DFT results

Task: estimate the r2SCAN+rVV10 result for Ba₂Nb₅O₉ (P4/mmm).
Answer: total magnetic moment 0.00 μB/formula unit

Q: What does DFT (r2SCAN) give for NaY₂Se₃ (P6₃/mmc)?
A: The magnetic moment is 0.00 μB per formula unit.

Task: estimate the DFT (r2SCAN) result for perovskite YTiO₃ (Pnma).
Answer: net magnetic moment per formula unit 1.0 μB

Q: What does r2SCAN+rVV10 give for Cs₆OCl₄ (R3̄c)?
A: The net moment is 0.00 μB/formula unit.

Q: What does DFT (r2SCAN) give for VCrB₃ (Cmcm)?
A: The magnetic moment per formula unit is 0.00 μB.

Q: What does r2SCAN+rVV10 give for Na₂CuMnCl₆ (P2₁/c)?
A: The total magnetic moment per formula unit is 0.00 μB.

Task: estimate the DFT (r2SCAN) result for NaPtF6 (R-3).
Answer: total spin moment 1.00 μB per formula unit

Task: estimate the DFT (r2SCAN) result for Hf₄TiN₄ (I4/m) (remark: the magnetic order is undecided).
Answer: net moment per formula unit 0.47 μB

Q: What does r2SCAN+rVV10 give for FeRuP₃ (C2/m) (remark: the magnetic order is undecided)?
A: The net moment is 0.00 μB per formula unit.

Task: estimate the DFT (r2SCAN) result for RbLaS2 (R-3m).
Answer: net moment 0.00 μB/formula unit

Task: estimate the DFT (r2SCAN) result for zircon-type ZrSiO₄.
Answer: net moment 0.00 μB/formula unit

Q: What does DFT (PBEsol) give for rock-salt ZrN (Fm-3m)?
A: The net magnetic moment is 0.00 μB per formula unit.

Task: estimate the DFT (PBEsol) result for TiNbS2 (Imm2).
Answer: net magnetic moment per formula unit 0.00 μB

Q: What does r2SCAN+rVV10 give for Er₃GaS₆ (Cmc2₁) (remark: 4f moments left out)?
A: The net magnetic moment is 0.00 μB/formula unit.

Q: What does DFT (r2SCAN) give for cubic sodium tetraselenoantimonate?
A: The net moment per formula unit is 0.00 μB.

Task: estimate the DFT (r2SCAN) result for CrO₂ (chromium(IV) oxide) (C2/m).
Answer: total magnetic moment per formula unit 2.00 μB

Task: estimate the r2SCAN+rVV10 result for BaPbS₂ (Pm).
Answer: total magnetic moment 0.00 μB/formula unit

Task: estimate the rev-vdW-DF2 result for MgMnCl₄ (P2/m) (remark: other calculations of this phase find no net moment).
Answer: total magnetic moment per formula unit 5.00 μB

Q: What does DFT (PBEsol) give for Pt₃Ni₂Ag (P4/mmm)?
A: The total spin moment is 2.21 μB per formula unit.

Task: estimate the DFT (PBEsol) result for InSnO₂ (R3̄m).
Answer: net magnetic moment 0.00 μB per formula unit

Q: What does r2SCAN+rVV10 give for InSb₂Se₄Br (P3m1)?
A: The total spin moment is 0.00 μB/formula unit.

Task: estimate the r2SCAN+rVV10 result for WTe₂I (Pmmn).
Answer: total spin moment 0.00 μB per formula unit

Task: estimate the PBEsol+SOC result for Mn₂GeBr₆ (P3̄1c) (remark: another spin order may be lower).
Answer: total spin moment 10.00 μB/formula unit

Q: What does DFT (r2SCAN) give for HfZrC (C2/m)?
A: The magnetic moment is 0.00 μB per formula unit.

Task: estimate the DFT (PBEsol) result for ζ-diiron nitride (remark: other calculations of this phase find no net moment).
Answer: magnetic moment 2.73 μB/formula unit

Q: What does r2SCAN+U give for CaMgV₂O₄ (R3̄m)?
A: The net magnetic moment per formula unit is 0.00 μB.

Task: estimate the r2SCANh result for Ca₇Ta₁₆TeO₄₈ (I4̄2m).
Answer: magnetic moment 0.00 μB/formula unit

Task: estimate the DFT (r2SCAN) result for Na₂AgSb (Cmcm).
Answer: magnetic moment 0.00 μB/formula unit

Q: What does DFT (r2SCAN) give for LiThSbO (P4/nmm)?
A: The total spin moment per formula unit is 0.00 μB.

Task: estimate the r2SCAN+U result for K₂Ni₂TeO₆ (C2/m).
Answer: net moment per formula unit 0.00 μB

Task: estimate the DFT (r2SCAN) result for SiO₂ (silicon(IV) oxide) (Pm3̄m).
Answer: net moment 0.00 μB per formula unit

Task: estimate the DFT (r2SCAN) result for HfVN (P4/nmm).
Answer: total magnetic moment 0.00 μB per formula unit